{"formula": "Hg₃S₂Se", "sg": "R3m", "xc": "SevenNet-0 (machine-learned potential)", "conventional cell volume (hexagonal axes) [Å³]": 510.0, "number of formula units Z": 3}
{"formula": "TiAl", "sg": "Pmma", "xc": "r2SCAN meta-GGA", "conventional cell volume (Z = 2) [Å³]": 64.08}
{"formula": "MoTa", "sg": "R-3m", "xc": "MACE-MPA-0 (machine-learned potential)", "conventional cell volume (hexagonal axes) [Å³]": 102.7, "number of atoms in the cell": 6}
{"formula": "C8H8CdN4S2", "sg": "C2/c", "xc": "r²SCAN+rVV10", "conventional cell volume (92 atoms) [Å³]": 1086}